First-principles data

* RbSb2 (space group C2/m), (001) surface, ending in Sb over Rb: r2SCAN+rVV10 tensile surface stress averaged over directions 0.3 N/m
* tetragonal Ta5GaP2 (space group No. 140): DFT-r2SCAN states at the Fermi level per eV per atom of its element (Ta 5d) 0.57, states at the Fermi level per eV per atom of its element (Ga 4s) 0.006, states at the Fermi level per eV per atom of its element (Ga 4p) 0.079, states at the Fermi level per eV per atom of its element (P 3p) 0.11
* Cs3NbOS3 (space group R3m): r2SCAN+rVV10 field gradient Vzz (Cs) -15.5 ×10²¹ V/m², field gradient's asymmetry (Cs) 0.07, quadrupole coupling size (Cs) 1.29 MHz, highest NQR line (Cs) 0.276 MHz, field gradient Vzz (Nb) -0.53 ×10²¹ V/m², field gradient's asymmetry (Nb) 0.00
* tetragonal Ca2HoZn3 (space group No. 123), spin-orbit: if heavy: phonons alone in r2SCAN, at 300 K phonon-limited resistivity at 300 K 26.38 μΩ cm, mean free path of electrons at 300 K in r2SCAN, with any correction for spin-orbit coupling 5.3 nm
* monoclinic Ca4FeNi2C5 (space group No. 12): DFT-r2SCAN calculated band gap 0.12 eV
* Sc2O3 (space group R-3c): G₀W₀@r2SCAN calculated least direct gap by G0W0 with spin-orbit coupling 6.96 eV, calculated excess of the least direct gap over the band gap by G0W0 with spin-orbit coupling 0.15 eV
* tetragonal CeNiGa6 (space group No. 123), (100) surface, terminated by 4 Ga over CeNiGa2: DFT-r2SCAN work function 4.70 eV
* tetragonal V3Cr2Rh (space group No. 123): DFT-r2SCAN unscreened plasma energy of free electrons 3.63 eV, least unscreened plasma energy over polarisations 3.46 eV, lowest plasmon 10.34 eV, sunlight absorbed by an opaque piece 40 %, daylight through a 10 nm film 13 %, width of hyperbolic range 0.00 eV
* Cs4ReO5 (space group I4): r2SCAN+rVV10 energy above hull 45 meV/atom, cohesive energy 4.34 eV/atom, density 5.85 g/cm³, formation energy with spin-orbit coupling -1.800 eV/atom
* cubic MnRuBe4 (space group No. 216): DFT-r2SCAN field gradient Vzz (Mn) 0.00 ×10²¹ V/m², field gradient Vzz (Ru) 0.00 ×10²¹ V/m², field gradient Vzz (Be) -0.06 ×10²¹ V/m², field gradient's asymmetry (Be) 0.00, quadrupole coupling size (Be) 0.072 MHz, highest NQR line (Be) 0.036 MHz
* monoclinic Mg4ZnO5 (space group No. 12): DFT-HSE06 formation energy -2.52 eV/atom
* tetragonal Y4ZnAl (space group No. 123): DFT-r2SCAN mean Bader basin volume (Y) 23.2 Å³, mean Bader basin volume (Zn) 30.5 Å³, mean Bader basin volume (Al) 34.2 Å³
* AgBiSBr2 (space group Cmcm): DFT-r2SCAN (remark: without LO-TO splitting) highest zone-center phonon frequency 275 cm-1
* pyrite-type platinum diphosphide, H interstitial (H_i), in the growth that favours it most: r2SCAN with HSE06 band edges formation energy with Fermi level at valence band top (charge +1) 1.61 eV, formation energy with Fermi level at valence band top (charge 0) 2.87 eV, formation energy with Fermi level at valence band top (charge -1) 3.58 eV
* monoclinic C4H8N2O (space group No. 14): r2SCAN+rVV10 field gradient Vzz (O) -12.1 ×10²¹ V/m², field gradient's asymmetry (O) 0.91, quadrupole coupling size (O) 7.52 MHz, highest NQR line (O) 2.02 MHz
* monoclinic Rb2PmTbO4 (space group No. 10): DFT-r2SCAN (remark: 4f levels left out) calculated band gap 3.88 eV
* monoclinic CaBi4O9 (space group No. 13): r2SCAN shifted to the HSE06 gap refractive index at 589 nm (at 7° from a) 2.51, refractive index at 589 nm (along b) 2.60, refractive index at 589 nm (nearly perpendicular to the ab plane) 2.64
* monoclinic Ag8NbP7N16 (space group No. 5), (101) surface: DFT-r2SCAN surface energy 1.64 J/m2
* amorphous Si79Ba21 oxynitride with 61% N: r2SCAN+rVV10 (remark: a learned potential made the glass) density 3.554 g/cm³, Young's modulus 113.618 GPa, mean coordination of the cations 4.671, mean bond length 2.090 Å, formation energy -1.854 eV/atom
* orthorhombic Y3BiO7 (space group No. 63): DFT-r2SCAN shear modulus 83 GPa, Young's modulus 212 GPa
* a-Si0.83La0.1Al0.07O0.555N0.906: r2SCAN+rVV10 (remark: a learned potential made the glass) Cahill-Pohl minimum thermal conductivity at 300 K 1.3 W/(m K), Cahill-Pohl minimum thermal conductivity at high temperature 1.7 W/(m K), longitudinal speed of sound 7.72 km/s, transverse speed of sound 4.40 km/s
* trigonal Rb2HfTe2F (space group No. 164): r2SCAN+rVV10 (remark: the magnetic order is undecided) largest atomic moment 0.09 μB, magnetisation 0.01 T, size of the spin polarisation at Fermi level 16 %
* hexagonal Na6ZnS4 (space group No. 186), at 300 K: DFT-r2SCAN median free path (heat carriers) 18 nm, median speed (heat carriers) 2.4 km/s, median lifetime (heat carriers) 5.6 ps
* pyrite-type rhodium diselenide (space group No. 205): DFT-HSE06 calculated band gap 0.00 eV; vs observed: RhSe2 (phase not stated): optical gap 0.6 eV (298 K)